Computed values

* cubic Fe₂Pd [Fd3̄m]: r2SCAN + spin-orbit coupling spin magnetisation 1.76 T
* MgHf3Fe8 [R3m]: r2SCAN + spin-orbit coupling spin magnetisation 1.01 T
* orthorhombic Ni₃Pt₄Cu [Pmma]: r2SCAN + spin-orbit coupling spin magnetisation 0.45 T
* hexagonal Co₅Ni [P6̄2m]: r2SCAN + spin-orbit coupling spin magnetisation 1.74 T
* tetragonal Mn₅Si₃ [I4/mcm]: r2SCAN + spin-orbit coupling spin magnetisation 1.61 T
* HgTi2I6 [C2/m]: r2SCAN + spin-orbit coupling spin magnetisation 0.06 T
* tetragonal CrNi₂Pd [P4/mmm]: r2SCAN + spin-orbit coupling spin magnetisation 0.16 T
* tetragonal Ni₂RhGe [P4/mmm]: r2SCAN + spin-orbit coupling spin magnetisation 0.23 T
* monoclinic Ni₂CoSi [P2₁/m]: r2SCAN + spin-orbit coupling spin magnetisation 0.48 T
* triclinic Na₂Cu₇O₂(SeO₃)₄Cl₄ [P1̄]: r2SCAN + spin-orbit coupling spin magnetisation 0.07 T
* YCo5Ga7 [Imm2]: r2SCAN + spin-orbit coupling spin magnetisation 0.42 T
* orthorhombic MnAu₄ [Immm]: r2SCAN + spin-orbit coupling spin magnetisation 0.59 T; vs experiment: MnAu4 (Ni4Mo type, I4/m): saturation moment per atom 0.83 μB (0 K, ordered state)
* Mn7Co [Im-3m]: r2SCAN + spin-orbit coupling spin magnetisation 0.59 T
* cubic Ni₂₁Sn₂B₆ [Fm3̄m]: r2SCAN + spin-orbit coupling spin magnetisation 0.06 T
* tetragonal MnCo₂ [I4/mmm]: r2SCAN + spin-orbit coupling spin magnetisation 2.34 T
* Fe3Pt [I4/mmm]: r2SCAN + spin-orbit coupling spin magnetisation 2.06 T; vs experiment: Fe3Pt (Cu3Au (L1_2) type, ordered, Pm-3m): saturation moment per atom 2.2 μB (extrapolated to 0 K, magnetization)
* cubic ZnV₄S₈ [F4̄3m]: r2SCAN + spin-orbit coupling spin magnetisation 0.30 T
* rhombohedral BaRh [R3̄m]: r2SCAN + spin-orbit coupling spin magnetisation 0.12 T
* La2Ni15In2 [R-3m]: r2SCAN + spin-orbit coupling spin magnetisation 0.26 T
* FeCoRh4Ga2 [P4/mmm]: r2SCAN + spin-orbit coupling spin magnetisation 0.79 T
* rhombohedral Ca₃EuBr₈ [R3̄m]: r2SCAN + spin-orbit coupling spin magnetisation 0.21 T
* tetragonal Mg₂VNi₉ [P4/mmm]: r2SCAN + spin-orbit coupling spin magnetisation 0.20 T
* monoclinic NiRh₂Ir₃ [C2/c]: r2SCAN + spin-orbit coupling spin magnetisation 0.24 T
* orthorhombic FeNi₁₄Zn [Amm2]: r2SCAN + spin-orbit coupling spin magnetisation 0.85 T